DFT results

C6H4Cl2CuN2S in P21/m, no. 11 / r²SCAN+rVV10 / formation enthalpy -0.10 eV per atom